Computed values

Q: What does GGA-PBEsol give for Mn2Fe4PtNi5 (Pmm2)?
A: The DOS within ~0.4 eV of EF is 1.073 states/eV per atom, the electron spin polarization in an energy window around EF is 6.21 % and the maximum spin magnetic moment on a single atom is 2.641 μB.

Q: What does rev-vdW-DF2 give for a two-dimensional structure of WMo2SSe5 (Cm) (2 layers) (remark: doubtful)?
A: The VBM depth below vacuum is 5.54 eV.

Q: What does GGA-PBEsol give for Cs2RuF6 (P-3m1)?
A: The V/N is 18.4 Å³ per atom.

Q: What does HSEsol give for the Hf5N4 (1 0 0) surface (I4/m) (10.6 Å film)?
A: The vacuum work function is 2.76 eV.

Q: What does r²SCAN give for V4Ru5Zn (P4/mmm)?
A: The vanadium 3d occupation number per atom is 3.8, the barycentre of the filled part of the V 3d band referenced to the Fermi energy is -2.91 eV, the ruthenium 4d occupation number per atom is 7.4, the barycentre of the filled part of the Ru 4d band referenced to the Fermi energy is -3.38 eV, the zinc 3d occupation number per atom is 10 and the barycentre of the filled part of the Zn 3d band referenced to the Fermi energy is -7.32 eV.

Task: estimate the HSE result for TaNbPd4 (Cmmm).
Answer: V/N 15.7 Å³ per atom

Q: What does r²SCAN give for 4H-SiC (P63mc) (started as P63mc (form 2))?
A: The total-energy difference E − E_R3m is -0.11 meV atom⁻¹.

Q: What does r2SCAN+rVV10 give for PTeS3 (P21/m)?
A: The net magnetic moment μ is 0.00 μB per atom.

Task: estimate the r²SCAN result for astrakhanite-type Na2Cd(SO4)2·4H2O.
Answer: mh* (∥ b) 8.1 m₀ and a-axis hole effective mass 30 m₀

Task: estimate the r²SCAN result for Sr2AlRuO6 (Fm-3m).
Answer: principal EFG component Vzz at the O site 7.98 ×10²¹ V/m², EFG asymmetry parameter η at the O site 0.04, magnitude of the O quadrupole coupling constant 4.94 MHz and highest-frequency O NQR line 1.48 MHz

Q: What does MACE-MPA-0 (machine-learned potential) give for Ba3InO (Pm-3m)?
A: The V/N is 33.9 Å³ per atom.

Q: What does r2SCAN with HSE06 band edges give for a Li dopant on a Zn site in ZnSc2O4 (Fd-3m) (in the growth that favours it most)?
A: The E_form at the VBM (q = +1) is 2.12 eV, the E_form at the VBM (q = 0) is 2.26 eV and the E_form at the VBM (q = -1) is 2.70 eV.

Task: estimate the DFT-LDA result for YPd5Te (P4/mmm) (remark: doubtful: it includes the strain energy of another functional's geometry).
Answer: ΔHf -0.61 eV per atom

Q: What does r2SCAN+rVV10 with HSE06 band edges give for a Zr dopant on a Sc site in BaCuScTe2Se (Cmcm) (remark: further charges may be stable)?
A: The number of unpaired spins in charge state +1 is 0.00 and the number of unpaired spins in charge state 0 is 1.

Task: estimate the r²SCAN result for anti-NiAs-type RhB (remark: without LO-TO splitting).
Answer: top zone-centre optical mode 566 cm-1

Q: What does r2SCAN with HSE06 band edges give for a C dopant on a N site in Al11O15N (P1)?
A: The zero-phonon energy for hole capture at a centre of charge -1 is 3.29 eV, the lattice relaxation energy for hole capture by the -1 charge state is 1.23 eV, the average vibrational quantum for hole capture by a center of charge -1 is 83 meV, the lower limit on the Huang–Rhys factor for hole capture by a center of charge -1 is 14.7, the classical activation energy for non-radiative capture of a hole by the defect with charge -1 is 0.87 eV and the PL band maximum ħω_max for radiative capture of a VBM hole in charge state -1 is 2.06 eV.

Task: estimate the HSE12s result for a neutral Nb vacancy (next to 12 Fe and 4 Nb) in Nb3Fe7CoAl (P3m1) (36-atom cell) (remark: not the ground state).
Answer: DOS within ~0.4 eV of EF 0.448 states/eV per atom, electron spin polarization in an energy window around EF -0.65 %, net μ_spin per cell 54.45 μB and maximum spin magnetic moment on a single atom 3.269 μB

Q: What does r2SCAN+rVV10 give for Ca4MgSe5 (R-3m) (at 300 K)?
A: The lattice thermal conductivity is 6.6 W/m·K, the isotopically pure κph is 6.9 W/m·K, the lattice thermal conductivity κL for 100 nm grains is 4.9 W/m·K, the lattice thermal diffusivity αL is 4.1 mm²/s, the isochoric volumetric heat capacity is 1.60 MJ/(m³ K) and the heat-capacity-weighted anharmonic linewidth (% of frequency) is 1.5.

Task: estimate the PET-OMAD-S (machine-learned potential) result for Pt2AgAu5 (I4/mmm) (-3% uniaxial strain along [110]).
Answer: lowest zone-center optical phonon frequency (negative if imaginary) 64.58 cm-1

Q: What does PBE0 give for a pair made of a Si dopant on a Hf site and an Al dopant on a Zr site in HfZrO4 (Pc) (an ordered alloy)?
A: The (-1/0) CTL above the VBM is 1.50 eV.

Task: estimate the HSEsol result for ScAl3 (R-3m).
Answer: calculated VBM–CBM gap 0.00 eV

Q: What does r²SCAN give for MgIn3 (P4/mmm)?
A: The elastic stiffness C11 is 58.8 GPa, the elastic stiffness C12 is 33.4 GPa, the elastic stiffness C13 is 38.4 GPa, the elastic stiffness C33 is 50.1 GPa, the elastic stiffness C44 is 5.4 GPa and the elastic stiffness C66 is 9.9 GPa.

Task: estimate the r²SCAN result for NaSr3SbO6 (R-3c).
Answer: E above hull 0.0 meV atom⁻¹, atomisation energy per atom 4.95 eV per atom, density 5.23 g/cm³ and E_form (SOC) -2.582 eV per atom

Q: What does r²SCAN give for PrIr2B2 (Fddd) (remark: without LO-TO splitting)?
A: The top zone-centre optical mode is 800 cm-1.

Q: What does r²SCAN give for NdAgAs2 (P4/nmm)?
A: The ħω_p (intraband, unscreened) is 4.97 eV, the minimum unscreened ħω_p over polarizations is 0.98 eV, the lowest plasmon energy is 14.88 eV, the opaque-surface solar absorptance α_sol is 48 %, the luminous transmittance of a 10 nm thick film is 36 % and the width of the hyperbolic region is 1.01 eV.

Task: estimate the DD-RSH-CAM with spin-orbit coupling result for Cu2ZnSiTeSe3 (Cm).
Answer: calculated Eg^dir − Eg (DD-RSH-CAM) 0.00 eV

Q: What does r2SCAN+rVV10 give for CdAlAsSe (R3m) (at 300 K)?
A: The lattice contribution to the thermal conductivity along a within one grain of size 100 nm is 7.3 W/m·K, the b-axis lattice thermal conductivity of a single 100 nm grain is 7.3 W/m·K and the lattice thermal conductivity along the c axis within a single 100 nm grain is 4.0 W/m·K.

Task: estimate the PET-OMat-S (machine-learned potential) result for Zn5SeTe4 (Imm2).
Answer: lowest zone-center optical phonon frequency (negative if imaginary) 39.98 cm-1, orientation-averaged phonon thermal conductivity at 300 K 8.248 W/m·K and average lattice thermal conductivity of the isotopically pure crystal at 300 K 8.459 W/m·K

Task: estimate the r2SCAN+rVV10 result for Eu4As2O (I4/mmm).
Answer: logarithmic volume derivative of the magnetic moment 0.01 and B 58.9 GPa

Task: estimate the r2SCAN+rVV10 result for Sr5As2OSe (Cmc21) (at 600 K).
Answer: cubic-to-harmonic force ratio in percent at classical thermal displacements 26, four-phonon share of heat-carrying phonon scattering in per cent 14 and 100 × κC/(κP + κC) 35

Q: What does r²SCAN give for the α-Dy (0001) surface (Dy termination above Dy)?
A: The vacuum work function is 3.57 eV.
Measurements on Dy (A3 (hcp), P63/mmc) find a work function of 3.09 eV (thermionic).

Task: estimate the r²SCAN result for HfRh2Pt (P4/mmm).
Answer: interband ε2 at 3 eV 26 and interband ε2 at 5 eV 11